First-principles data

With r²SCAN, we obtain for Co5FeLuP4 (#38) a formation energy per atom of -0.67 eV per atom. With GGA-PBEsol, we obtain for Ru2TaTi (#123) a formation energy per atom of -0.53 eV per atom. Calculations on As9Cu2In3Si6 (#1) with HSE06 yield a formation energy per atom of -0.16 eV per atom. Calculations on AlCo2Ta (#123) with r²SCAN yield a formation energy per atom of -0.30 eV per atom. Calculations on Au3KS2 (#166) with HSEsol yield a formation energy per atom of -0.44 eV per atom. With r2SCAN+U, we obtain for Cl4CuFe (#112) a formation energy per atom of -0.92 eV per atom. Calculations on SrMg5Sb2As2 (P-3m1) with r²SCAN yield a formation energy per atom of -0.82 eV per atom. Calculations on chalcopyrite CuGaTe2 (#122) with r²SCAN yield a formation energy per atom of -0.34 eV per atom. Experiment gives it a formation enthalpy of -168.2 kJ/mol. With r²SCAN, we obtain for Fe2N4Na3 (#2) a formation energy per atom of -0.17 eV per atom. Calculations on Be2CNi2Th (#139) with r²SCAN yield a formation energy per atom of -0.27 eV per atom. With r²SCAN, we obtain for CoFeSi4 (#123) a formation energy per atom of -0.23 eV per atom. With r2SCAN+rVV10, we obtain for O2Sc2Se (#194) a formation energy per atom of -3.28 eV per atom. With r2SCAN+D4, we obtain for ordered LiI0.5Br0.5 (#99) a formation energy per atom of -1.51 eV per atom. Calculations on F3NbTl (#221) with r²SCAN yield a formation energy per atom of -2.17 eV per atom. With r2SCAN+U, we obtain for O20SrV8 (#3) a formation energy per atom of -2.44 eV per atom. Calculations on GeLi2S3 (#36) with r²SCAN yield a formation energy per atom of -1.03 eV per atom.